First-principles data

With DFT-r2SCAN, we obtain for orthorhombic Na$_3$PaO$_4$ (space group #65) an energy separation between the two highest valence bands of 0.67 eV.
Calculations on CsRb3Mg2Pb2 (space group Pm) with DFT-r2SCAN yield an energy separation between the two highest valence bands of 0.14 eV.